| compound | space group | theory | result |
|---|---|---|---|
| C20H20F6O4PS8 | P-1, No. 2 | r2SCAN+rVV10 | energy above hull 220 meV/atom; cohesive energy 4.58 eV/atom; states at Fermi level 0.06 per eV per atom; unenhanced Sommerfeld coefficient 8.3 mJ/(mol K²); density 1.89 g/cm³ |
| Ni4AgSn2Sb | I4/mmm, No. 139 | PBEsol+DMFT | electronic heat capacity coefficient γ 13.832 mJ/(mol K²) |